Crystal; Symmetry; Method; Result
tetragonal Be3HgO4; I-42m; r2SCAN; cell volume V (16 atoms) 143.6 Å³
tetragonal CrAsO4; I41md; r2SCAN+U; cell volume V (Z = 4) 230.4 Å³
cubic EuRhH3; Pm-3m; r2SCAN; "cell volume V 51.70 Å³; number of atoms in the cell 5"
orthorhombic Tb3Pt4Si4; Immm; r2SCAN; "cell volume V (22 atoms) 409.0 Å³; volume per atom 18.59 Å³"
RbLiTeO4; P21/m; r2SCAN+rVV10; "cell volume V 208.3 Å³; number of formula units Z 2"
orthorhombic Na2BrCl; Cmmm; PBEsol; "cell volume V 535.8 Å³; number of formula units Z 4; volume per atom 33.49 Å³"
monoclinic VNi3Pt; Cm; r2SCAN; cell volume V (Z = 2) 119.0 Å³
cubic CuSn2; Fm-3m; r2SCAN; cell volume V (Z = 4) 265.3 Å³
orthorhombic Ga2AlCrO6; Cmc21; r2SCAN+U; "cell volume V (Z = 4) 396.4 Å³; volume per atom 9.910 Å³"
hexagonal ordered W0.5Mo0.5S2; P-6m2; PBEsol+D3(BJ); cell volume V (6 atoms) 98.47 Å³
LaPd8In2; P-1; r2SCAN; cell volume V (Z = 1) 189.3 Å³
hexagonal BaPd3Zn2; P6/mmm; r2SCAN; cell volume V (6 atoms) 113.8 Å³
tetragonal In2AsSb; P-4m2; RPBE; "cell volume V 138.8 Å³; number of formula units Z 1; volume per atom 34.69 Å³"
SnGe2Te3; Cm; PET-OMat-S (machine-learned potential); "cell volume V 364.2 Å³; number of atoms in the cell 12"
hexagonal TiMn3Fe3P4; P-6m2; r2SCAN; cell volume V (11 atoms) 133.9 Å³
trigonal MoSi3C4; P3m1; GFN1-xTB (tight binding); cell volume V (Z = 1) 96.02 Å³
hexagonal Cd3Sn; P63/mmc; r2SCAN+rVV10; cell volume V (Z = 2) 184.9 Å³
orthorhombic ordered Si1.5Ge0.5C; C222; r2SCAN; "cell volume V (24 atoms) 320.0 Å³; volume per atom 13.33 Å³"
LiCrVF6; P-31c; r2SCAN; cell volume V (18 atoms) 190.3 Å³
cubic ordered CdTe0.25S0.75; P-43m; RPBE; "cell volume V (8 atoms) 237.6 Å³; volume per atom 29.70 Å³"
cubic Cs2SnF6; Fm-3m; PBEsol; "cell volume V 756.7 Å³; number of formula units Z 4"
GeC3; P-4m2; PBE; "cell volume V (4 atoms) 34.83 Å³; volume per atom 8.708 Å³"
SiGa; Amm2; r2SCAN; cell volume V (Z = 8) 266.0 Å³
tetragonal Mn2Rh4AlSi; P4/mmm; PBEsol; cell volume V (Z = 1) 104.6 Å³